compound; space group; functional; result
BaLaZrTiN4; P4mm; r2SCAN+rVV10; "volume of the conventional unit cell 127.1 Å³; number of atoms in the cell 8"
PbICl; Pnma, No. 62; r2SCAN+rVV10; cell volume (Z = 4) 361.6 Å³
Ta3O4N; P321; r2SCAN; conventional cell volume (48 atoms) 568.8 Å³
Ta2MnFeRu4; I4/mmm, No. 139; r2SCAN+rVV10; "unit cell volume (16 atoms) 231.7 Å³; volume per atom 14.48 Å³"
VTiCN; P2/m, No. 10; PBEsol; "volume of the unit cell 72.33 Å³; number of atoms in the cell 8"
CdSn5Te6; C2/m, No. 12; PBEsol; unit-cell volume (24 atoms) 729.5 Å³
calcite-type InBO3; R-3c, No. 167; r2SCAN+rVV10; "cell volume V (hexagonal axes) 312.0 Å³; number of atoms in the cell 30"
ordered In0.75Ga0.25As0.75Sb0.25; Pmm2, No. 25; HSE06; "cell volume V 228.0 Å³; number of atoms in the cell 8"
CaY4Bi5; I4/m; r2SCAN; volume of the unit cell (20 atoms) 641.0 Å³
ordered Ba0.25Sr0.75MnO3; P-6m2, No. 187; r2SCAN+U; "volume of the conventional unit cell 239.2 Å³; number of atoms in the cell 20"
Ba4SrCaO6; C2/m; PBEsol; "volume of the conventional unit cell 451.4 Å³; number of atoms in the cell 24; volume per atom 18.81 Å³"
CoPSe; Fdd2, No. 43; PBEsol; "unit-cell volume 693.6 Å³; number of formula units Z 16"
Zr6C5; C2/m, No. 12; r2SCAN; "conventional cell volume 315.5 Å³; number of formula units Z 2"
RuRh; P-6m2; PET-OMat-S (machine-learned potential); "volume of the conventional unit cell 27.80 Å³; number of formula units Z 1"
L12 Cu3Au; Pm-3m, No. 221; revTPSS; "unit cell volume (4 atoms) 51.00 Å³; volume per atom 12.75 Å³"
β-HgS; -; LDA; volume of the conventional unit cell (8 atoms) 198.4 Å³
MgSc2CAs; P4/mmm, No. 123; optB86b-vdW; cell volume V (5 atoms) 83.86 Å³
Sc2CdS4; Fd-3m, No. 227; optB88-vdW; "conventional cell volume 1262 Å³; number of atoms in the cell 56"
Li3W4O12; Im-3m, No. 229; PET-OMAD-S (machine-learned potential); "volume of the unit cell 456.0 Å³; number of atoms in the cell 38"
Ag12In3Au; Fmm2, No. 42; HSE06; volume of the unit cell (Z = 4) 1177 Å³
MgRh4Zn2Al; P4/mmm, No. 123; r2SCAN; cell volume (8 atoms) 108.6 Å³
high-temperature clinoenstatite (MgSiO3); C2/c, No. 15; rigid-ion Morse (force field); "conventional cell volume 441.6 Å³; number of formula units Z 8"
HfMo2PtS8; C2/m, No. 12; PBEsol; cell volume (24 atoms) 461.0 Å³
1T-HfSe2; -; rev-vdW-DF2; "unit-cell volume (3 atoms) 74.59 Å³; volume per atom 24.86 Å³"
Al2SbAs; P-4m2; r2SCAN; "volume of the conventional unit cell 104.3 Å³; number of atoms in the cell 4"
YPd6In; P4/mmm, No. 123; r2SCAN; "cell volume V 132.8 Å³; number of atoms in the cell 8"
LiCaCl3; R-3c, No. 167; r2SCAN+rVV10; "volume of the unit cell (hexagonal axes) 740.7 Å³; number of formula units Z 6"
Rb3TaSe3Te; Cmc2_1, No. 36; HSE06; "unit cell volume 1252 Å³; number of formula units Z 4; volume per atom 39.11 Å³"
LiYbH3; Pnma, No. 62; r2SCAN; "volume of the unit cell 199.2 Å³; number of formula units Z 4"
ScHf2Rh3; P4/mmm; HISS; "unit cell volume 101.9 Å³; number of formula units Z 1"
Cr4InAlC2; P-6m2, No. 187; MACE-MPA-0 (machine-learned potential); "volume of the conventional unit cell 95.18 Å³; number of formula units Z 1; volume per atom 11.90 Å³"
La4Zn2Al; R-3m, No. 166; PBEsol; "unit cell volume (hexagonal axes) 575.1 Å³; number of formula units Z 3"